Computed values

Within r2SCAN, Mg5Rh6Sb (Immm) is found to have a hyperbolic spectral bandwidth Δ(ħω) of 0.00 eV and an average interband ε₂ between 800 and 2500 nm of 25.
SrHOI (No. 186) was studied in r2SCAN, where its lowest q = 0 optical phonon frequency ν_opt (minus sign if imaginary) equals 29.63 cm⁻¹, its direction-averaged optical dielectric constant equals 3.254, its direction-averaged n(0) equals 1.804 and its birefringence Δn (ne − no) equals -0.005.
Within r2SCAN+D3(BJ), magnesium zinc lead bromide (MgZnPb₂Br₈) (No. 12) (-4.5% uniaxial strain parallel to [010]) is found to have a V/N of 30 Å³ per atom.
Within r2SCAN+rVV10, In₂SbP (No. 122) is found to have a ΔHf of -0.3 eV per atom.
indium bismuth selenide (In₂BiSe) (No. 164) was studied in r2SCAN+rVV10, where its mass per unit volume equals 6.37 g/cm3, its energy relative to competing phases equals 93 meV/atom, its cohesion energy equals 2.87 eV per atom and its total DOS at the Fermi energy equals 0.01 per eV per atom.
P-type transport in calcium bismuth oxide (Ca₂Bi₂O₅) (No. 2) was studied in r2SCAN+SOC (remark: The holes are so heavy that they may hop rather than move in bands, which the calculation assumes), where its S at carrier concentration 1e+18 cm⁻³ and T = 300 K equals 671 μV/K, its S at carrier concentration 1e+19 cm⁻³ and T = 300 K equals 473 μV/K, its S at carrier concentration 1e+20 cm⁻³ and T = 300 K equals 276 μV/K and its S at carrier concentration 1e+21 cm⁻³ and T = 300 K equals 94 μV/K.
chromium tungsten antimonide (Cr₃WSb₈) (No. 89) (under biaxial strain of -1.2% in the (110) plane) was studied in PBEsol, where its lowest q = 0 optical phonon frequency ν_opt (minus sign if imaginary) equals 60.93 cm⁻¹.
Within r2SCAN, intermetallic SrCu₄Zn₉ (No. 140) is found to have a 3d orbital population per Cu atom (occupied states) of 9.8, a normalized first moment of the occupied Cu 3d projected density of states about EF of -3.19 eV, a 3d orbital population per Zn atom (occupied states) of 10 and a normalized first moment of the occupied Zn 3d projected density of states about EF of -7.51 eV.
Within r2SCAN, intermetallic Ni₆GaAl₂ (No. 164) is found to have a reflectance at 450 nm of 48 %, a reflectance at 550 nm of 55 %, a reflectance at 633 nm of 61 % and a reflectance at 650 nm of 62 %.
strontium indium oxide (Sr₂In₂O₅) (No. 123) was studied in r2SCAN, where its lowest q = 0 optical phonon frequency ν_opt (minus sign if imaginary) equals -79.02 cm⁻¹.
intermetallic LaCuZnIn (No. 216) was studied in r2SCAN, where its real relative permittivity (n² − k²) at 633 nm equals -12 and its absorptive part ε2 of the complex permittivity for 633 nm light equals 20.
Within r2SCAN, the (110) surface of yttrium osmium germanide (Y₅Os₄Ge₁₀) (No. 127) (different surface termination) is found to have a surface formation energy of 1.5 J m-2.
intermetallic Y₃ScRu₈ (No. 160) was studied in r2SCAN (remark: metallic, and in good metals electrons carry most of the heat), where its ratio of bulk to shear moduli (K/G) equals 5.80, its longitudinal wave velocity equals 4.86 km/s, its sound velocity vT (shear mode) equals 1.82 km/s, its average acoustic velocity equals 2.07 km/s, its ΘD equals 238 K and its minimum phonon thermal conductivity equals 0.71 W/m-K.
gold tin sulfide (Au₂SnS₃) (No. 36) was studied in r2SCAN+rVV10 and r2SCAN, where its Frohlich coupling strength for holes equals 0.781, its stabilisation energy of the hole polaron equals 18 meV, its hole polaron effective mass equals 0.94 mₑ and its mean polar LO phonon energy equals 23 meV.
Cm₂Cu₂I (No. 187) was studied in r2SCAN+rVV10, where its ΔHf equals -0.6 eV per atom.
Within r2SCAN, intermetallic La₂Cu₃Sn₆ (No. 63) is found to have a 5s orbital population per Sn atom (occupied states) of 1.4, a normalized first moment of the occupied Sn 5s projected density of states about EF of -7.42 eV, a 5p orbital population per Sn atom (occupied states) of 2.8 and a normalized first moment of the occupied Sn 5p projected density of states about EF of -2.68 eV.
Within r2SCAN, intermetallic MgTi₄Ir₅ (No. 123) is found to have a calculated Eg^SOC of 0.00 eV.
N on O's site in Mg2ZnO3 (Cmc21) (site 4a at 0 0.33 0.89) was studied in HSE06, where its E(2+/+) - E_VBM equals 0.46 eV, its E_CBM - E(2+/+) equals 3.83 eV, its E(+/0) - E_VBM equals 0.84 eV, its E_CBM - E(+/0) equals 3.46 eV, its E(0/−) - E_VBM equals 2.49 eV and its E_CBM - E(0/−) equals 1.80 eV.
Within PBEsol, ZnCd₄SSeTe₃ (No. 8) (cell parameters taken from Mg₄ZnSSeTe₃) is found to have a lowest q = 0 optical phonon frequency ν_opt (minus sign if imaginary) of 28.49 cm⁻¹.
magnesium lead tin telluride (MgPbSn₂Te₄) (No. 10) was studied in PBEsol, where its lowest q = 0 optical phonon frequency ν_opt (minus sign if imaginary) equals 32.76 cm⁻¹.
intermetallic Pd₈Ga₂Bi (No. 12) was studied in r2SCAN+SOC (remark: doubtful: it includes the strain energy of another functional's geometry), where its ΔHf equals -0.4 eV per atom.
Within r2SCAN, intermetallic CaRh₃Ga₂ (No. 191) is found to have a principal EFG component Vzz at the Ga site of -9.27 ×10²¹ V/m², an EFG asymmetry (Ga) of 0.00, a magnitude of the Ga quadrupole coupling constant of 38.3 MHz and a max. NQR freq. (Ga) of 19.2 MHz.
Within r2SCAN+rVV10, amorphous Hf72Al28 oxide (remark: a learned potential made the glass; this method failed its lab check; its conductivities tend to be low) is found to have a vibrational thermal conductivity at 600 K in the Allen–Feldman model of 1.04 W/m-K.
The Va_Al–Y_Al complex in alpha-Al₂O₃ was studied in HSE06 (remark: the host may rearrange around Y_Al–v_Al(+3); Y_Al–v_Al can rearrange into a lower defect; v_Al(+3) can rearrange into a lower defect; the host may rearrange around v_Al(+3); v_Al can rearrange into a lower defect), where its Eb (> 0 is attractive) for EF at the VBM equals 0.52 eV.